| Crystal | Symmetry | Case | Theory | Result | experiment |
|---|---|---|---|---|---|
| Pa3NaO8 | I4/mmm | - | r2SCAN+rVV10 | cell volume per atom 12.7 Å3/atom | - |
| BaHF | P4/nmm | - | hybrid DFT (HSE06) | calculated band gap 4.14 eV | - |
| GaCsOBr2 | P-4 | - | hybrid DFT (HSE06) | calculated lowest direct bandgap 4.93 eV | - |
| hexagonal NiRbF3 | P63/mmc | transition: Curie | r2SCAN+U fit to orders | Curie temperature TC in the mean-field approximation (energy-mapping method) 181 K; Curie–Weiss temperature ΘCW from exchange parameters fitted to magnetic orderings -165 K; magnon band width W_mag (fit to spin configurations) 64 meV; spin-wave stiffness D from energy mapping 248 meV Å² | Curie-Weiss temperature = -130 K |